First-principles data

compound; symmetry; system; method; relative weight of four-phonon processes in the scattering of heat-conducting phonons at room temperature (r2SCAN Boltzmann transport) [%]; cutoff MFP giving half of the total lattice thermal conductivity at room temperature by the BTE with the r2SCAN meta-GGA [nm]
AlRhO3; P63/mmc; temperature: 300, grain: 20; r2SCAN; 2; 118.4